DFT results

Q: What does DFT-r2SCAN give for YTiTaIr2 (I-4m2, tetragonal)?
A: The cohesive energy (E_coh) is 7.03 eV/atom, the N(E_F) is 0.66 per eV per atom, the unrenormalised electronic heat capacity coefficient is 7.85 mJ/(mol K²), the density ρ is 11.77 g/cm^3 and the ΔE_f with SOC is -0.834 eV/atom.

Q: What does DFT-r2SCAN give for V6PtAl5 (Immm, orthorhombic)?
A: The cohesive energy (E_coh) is 4.77 eV/atom, the N(E_F) is 0.35 per eV per atom, the unrenormalised electronic heat capacity coefficient is 9.8 mJ/(mol K²), the density ρ is 6.07 g/cm^3 and the ΔE_f with SOC is -0.464 eV/atom.

Q: What does DFT-r2SCAN give for ScAuZn (Immm, orthorhombic)?
A: The cohesive energy (E_coh) is 3.62 eV/atom, the N(E_F) is 0.42 per eV per atom, the unrenormalised electronic heat capacity coefficient is 2.94 mJ/(mol K²), the density ρ is 9.56 g/cm^3 and the ΔE_f with SOC is -0.668 eV/atom.

Q: What does DFT-r2SCAN give for VNiAl2 (P4/mmm)?
A: The cohesive energy (E_coh) is 4.62 eV/atom, the N(E_F) is 0.37 per eV per atom, the unrenormalised electronic heat capacity coefficient is 3.52 mJ/(mol K²) and the density ρ is 5.16 g/cm^3.

Task: estimate the DFT-r2SCAN result for La2Ni3As4 (P-4m2, tetragonal).
Answer: cohesive energy (E_coh) 4.66 eV/atom, N(E_F) 0.42 per eV per atom, unrenormalised electronic heat capacity coefficient 8.91 mJ/(mol K²) and density ρ 7.45 g/cm^3

Task: estimate the DFT-r2SCAN result for Ti2Mo3Si4 (Pnma, orthorhombic).
Answer: cohesive energy (E_coh) 5.60 eV/atom, N(E_F) 0.59 per eV per atom, unrenormalised electronic heat capacity coefficient 12.42 mJ/(mol K²) and density ρ 6.26 g/cm^3

Q: What does DFT-r2SCAN give for Mn5ZnGa4 (P4/mmm, tetragonal)?
A: The cohesive energy (E_coh) is 3.10 eV/atom, the N(E_F) is 0.47 per eV per atom, the unrenormalised electronic heat capacity coefficient is 11.1 mJ/(mol K²) and the density ρ is 7.30 g/cm^3.

Task: estimate the DFT-r2SCAN result for LaCoNiAs2 (P4/nmm, tetragonal).
Answer: cohesive energy (E_coh) 4.64 eV/atom, N(E_F) 0.57 per eV per atom, unrenormalised electronic heat capacity coefficient 6.70 mJ/(mol K²) and density ρ 7.96 g/cm^3